Simulation summary

| crystal | space group | method | heat of formation [eV per atom] |
|---|---|---|---|
| orthorhombic C4 Ta2 Ti1 V1 | Pmm2, #25 | DFT-PBEsol | -0.18 |